DFT results

Within PET-OMat-S (machine-learned potential), trigonal Ta₃Si₅C₈ (P3m1, #156) is found to have a bulk modulus B of 193 GPa.
Within r2SCAN, Ca5Au2 (C2/c) is found to have a bulk modulus B of 31 GPa.